First-principles data

compound; space group; system; experiment; method; remark; result
Li2SrZn2Ge2; R-3m; -; -; r²SCAN; -; "first-neighbor distance r(Zn–Ge) 2.49 angstrom; first-neighbor distance r(Li–Zn) 2.72 angstrom; first-neighbor distance r(Sr–Ge) 3.31 angstrom"
amorphous Hf0.6Zn0.4O0.97N0.42 on Si; -; -; -; r²SCAN; "a learned potential made the glass; this method failed its lab check"; "ρ (insulator) 8.215 g cm⁻³; ion-clamped dielectric constant of the insulator 4.793"
BaPtO2; Cmcm; electrons; -; r2SCAN+SOC; The undoped crystal's own electrons and holes change the coefficient by 10 μV/K or more up to 10¹⁸ per cm³ at 900 K, and the second set's often at heavier doping and lower temperature too. Those values hang on the gap, and on giving electrons and holes the same relaxation time. r2SCAN usually makes a gap too narrow. HSE06 gives these bands a gap of 1.85 eV; "300 K Seebeck coefficient when doped to 1e+18 carriers per cubic centimeter -441 μV K⁻¹; 300 K Seebeck coefficient when doped to 1e+19 carriers per cubic centimeter -247 μV K⁻¹; 300 K Seebeck coefficient when doped to 1e+20 carriers per cubic centimeter -87 μV K⁻¹; 300 K Seebeck coefficient when doped to 1e+21 carriers per cubic centimeter -53 μV K⁻¹"
monoclinic K2ReBr2Cl4; C2/m, #12; -; -; r2SCAN+rVV10; -; "hull distance 3 meV per atom; cohesion energy 3.48 eV atom⁻¹; density 3.82 g cm⁻³; formation energy per atom including spin-orbit coupling -1.471 eV atom⁻¹"
tetragonal Y2VO4(PO4); I-4m2, #119; electrons; -; HSE06+SOC; -; "900 K Seebeck coefficient when doped to 1e+18 carriers per cubic centimeter -710 μV K⁻¹; 900 K Seebeck coefficient when doped to 1e+19 carriers per cubic centimeter -512 μV K⁻¹; 900 K Seebeck coefficient when doped to 1e+20 carriers per cubic centimeter -315 μV K⁻¹; 900 K Seebeck coefficient when doped to 1e+21 carriers per cubic centimeter -133 μV K⁻¹"
orthorhombic C18H10N2S2; Pmn2_1, #31; -; -; r2SCAN+rVV10; -; "hull distance 228 meV per atom; cohesion energy 5.48 eV atom⁻¹; density 1.59 g cm⁻³"
tetragonal NaAlGe; P4/nmm, #129; holes; -; r2SCAN+SOC; The undoped crystal's own electrons and holes change the coefficient by 10 μV/K or more up to 10²⁰ per cm³ at 300 K, up to 10²¹ at 600 K and up to 10²¹ at 900 K, and the second set's often at heavier doping and lower temperature too. Those values hang on the overlap, and on giving electrons and holes the same relaxation time. r2SCAN can close a real gap. HSE06 gives these bands no gap; "600 K Seebeck coefficient when doped to 1e+18 carriers per cubic centimeter 51 μV K⁻¹; 600 K Seebeck coefficient when doped to 1e+19 carriers per cubic centimeter 52 μV K⁻¹; 600 K Seebeck coefficient when doped to 1e+20 carriers per cubic centimeter 60 μV K⁻¹; 600 K Seebeck coefficient when doped to 1e+21 carriers per cubic centimeter 62 μV K⁻¹"
La3Cu4Al2; C2/m; -; -; r²SCAN; -; "mean net atomic charge of La from Bader analysis 1.24 e; mean net atomic charge of Cu from Bader analysis -1.15 e; mean net atomic charge of Al from Bader analysis 0.44 e"
hexagonal Sr2La3Si7; P-62m, #189; -; -; r²SCAN; -; "mean atoms-in-molecules (AIM) basin volume for Sr 21.0 Å^3; mean atoms-in-molecules (AIM) basin volume for La 24.4 Å^3; mean atoms-in-molecules (AIM) basin volume for Si 26.3 Å^3"
orthorhombic Na2V3O5(PO4)2; Pccn, #56; -; -; r2SCAN+U; -; "electron DOS effective mass 6.4 mₑ; electron effective density of states (Nc) at 300 K 4.1e+20 per cm³; energy distance to the next-lowest conduction band with the same spin orientation 0.00 eV; spin splitting between the conduction band edges 0.28 eV; hole effective mass mh* 34 mₑ; density of states effective mass of holes 14 mₑ"
gamma-MnSe; -; -; MnSe (Fm-3m): formation enthalpy -172 kJ/mol; r2SCAN+rVV10; -; formation energy per atom -0.90 eV atom⁻¹
orthorhombic MnSbS2Cl; Pnma, #62; (010)-oriented surface, 3.8 Å film; -; sX-LDA; not the ground state; CBM depth below vacuum 4.04 eV
trigonal Na2Ba6Nb2O9(PO4)2; P-3m1, #164; -; -; r²SCAN; -; "hull distance 0.0 meV per atom; cohesion energy 5.89 eV atom⁻¹; density 5.40 g cm⁻³"
rhombohedral ZnCoCm2O6; R-3, #148; -; -; HSE; -; computed VBM–CBM gap 2.67 eV
WTeSe; C2/m; neutral W vacancy; -; r2SCAN+rVV10; -; M_tot(with vacancy) − M_tot(pristine) 0.00 μB
tetragonal Sc3MgFe2; P4/mmm, #123; -; -; r²SCAN; -; "elastic constant C11 126 GPa; elastic constant C12 49.8 GPa; elastic constant C13 39.7 GPa; elastic constant C33 90.5 GPa; elastic constant C44 44.2 GPa; elastic constant C66 49.6 GPa"
orthorhombic Y2Au3Ga; Pmm2, #25; -; -; r²SCAN; -; "4d orbital population per Y atom (occupied states) 2.1; Y 4d-band center vs. EF (occupied states) -2.75 eV; 5d orbital population per Au atom (occupied states) 9.6; Au 5d-band center vs. EF (occupied states) -4.94 eV; 4s orbital population per Ga atom (occupied states) 1.3; Ga 4s-band center vs. EF (occupied states) -6.69 eV"
tetragonal CsBr2F11; I4/mcm, #140; -; -; r²SCAN; -; "5p orbital population per Cs atom (occupied states) 6.0; occupied Cs 5p band center relative to the valence band maximum -4.89 eV; 4p orbital population per Br atom (occupied states) 2.1; occupied Br 4p band center relative to the valence band maximum -7.46 eV; 2p orbital population per F atom (occupied states) 5.4; occupied F 2p band center relative to the valence band maximum -2.95 eV"
Na3Ce2TiSe6; C2/m; -; -; r2SCAN+rVV10; -; "a-axis hole mass mh,a 32 mₑ; hole effective mass along [010] 38 mₑ"
tetragonal Rb3Mn2Br2Cl5; I4/mmm, #139; -; -; r2SCAN+U+rVV10; without LO-TO splitting; highest-frequency Γ mode without LO–TO splitting 248 cm^-1
pyroxene SrMnGe2O6; -; -; -; r2SCAN+U; -; "root-mean-square displacement of Sr along one axis at 298 K 0.087 angstrom; root-mean-square displacement of Mn along one axis at 298 K 0.080 angstrom; root-mean-square displacement of Ge along one axis at 298 K 0.070 angstrom; root-mean-square displacement of O along one axis at 298 K 0.090 angstrom"
rhombohedral Hf2ZrCu9; R-3m, #166; -; -; r²SCAN; -; "Hf-site Vzz -1.80 ×10²¹ V/m²; Hf-site field-gradient asymmetry parameter 0.00; size of the Hf NMR quadrupolar coupling CQ 146 MHz; position of the highest-frequency peak in the hafnium NQR spectrum 31.4 MHz; Zr-site Vzz 1.72 ×10²¹ V/m²; Zr-site field-gradient asymmetry parameter 0.00"
orthorhombic Sr4Ga3Sn; Pmm2, #25; -; -; r²SCAN; metallic, and in good metals electrons carry most of the heat; "Pugh's ductility index (B/G) 1.49; longitudinal wave speed cL 3.81 km/s; transverse elastic wave velocity vt 2.27 km/s; vm 2.51 km/s; ΘD 235 K; minimal lattice thermal conductivity (k_min) 0.46 W/(m·K)"
ZrO2 (001) (baddeleyite type)/Tl (0001) interface; -; -; -; r2SCAN+rVV10 with HSE06 band edges; -; ΦBn 0.97 eV
Co(0001) on GeO2(101) (rutile structure); -; -; -; r2SCAN+rVV10 with HSE06 band edges; -; ΦBn 0.78 eV
Ni2ZnSi; P4/mmm; -; -; r²SCAN; -; "3d orbital population per Ni atom (occupied states) 9.0; Ni 3d-band center vs. EF (occupied states) -2.55 eV; 3d orbital population per Zn atom (occupied states) 10; Zn 3d-band center vs. EF (occupied states) -7.63 eV; 3p orbital population per Si atom (occupied states) 3.1; Si 3p-band center vs. EF (occupied states) -5.69 eV"
orthorhombic SrTeO4; Pbcn, #60; at 300 K; -; r²SCAN; -; "intragranular κ_lat along the a axis (grain size 100 nm) 2.3 W/(m·K); intragranular κ_lat along the b axis (grain size 100 nm) 1.3 W/(m·K); lattice thermal conductivity along the c axis within a single 100 nm grain 2.9 W/(m·K)"
monoclinic Mg2Cu2Zn; C2/c, #15; -; -; r²SCAN; -; "ωp 6.29 eV; RMS Fermi velocity 9.19 ×10⁵ m/s; electrical resistivity times electron MFP 12.3 ×10⁻¹⁶ Ω m²; plasma frequency along the direction where it is lowest 5.57 eV; largest principal plasma frequency 6.81 eV; ρ × λ (best axis) 10.8 ×10⁻¹⁶ Ω m²"
orthorhombic SnSe; Cmcm, #63; -; SnSe (Pnma): density 6.18 g/cm³ (theoretical (fully dense) density); r2SCAN+rVV10; elastically unstable; density 4.91 g cm⁻³
hexagonal Ca3PtAl3Si2; P-62m, #189; -; -; r²SCAN; -; "ε2 at 3 eV excluding the intraband (Drude) term 19; ε2 at 5 eV excluding the intraband (Drude) term 7.3"
tetragonal Sc2CoPtC; P4/mmm, #123; -; -; r²SCAN; -; "magnitude of the Co spin magnetic moment with spin-orbit coupling 1.32 μB; total spin moment M_spin with spin–orbit coupling (SOC) 1.32 μB per formula unit"
triclinic NaAg2MnCl6; P1, #1; -; -; r2SCAN+U; -; cell volume per atom 23.4 A^3/atom